Computed values

[perturbation theory (r²SCAN)] BaP8 (space group #2): high-frequency dielectric constant ε∞ used in the AMSET calculation = 9.9
[perturbation theory (r²SCAN)] KNbN2 (space group #122), temperature: 300, bands: hse06, carriers: holes, doping: 19: high-frequency dielectric constant ε∞ used in the AMSET calculation = 5.9
[r2SCAN] CaIn3P3 (space group P3m1), temperature: 300, carriers: holes, doping: 19: high-frequency dielectric constant ε∞ used in the AMSET calculation = 10.0, static dielectric constant εs (AMSET input) = 15.9, effective polar optical phonon energy ħω_po = 37 meV, longitudinal modulus CL as entered in AMSET = 111 GPa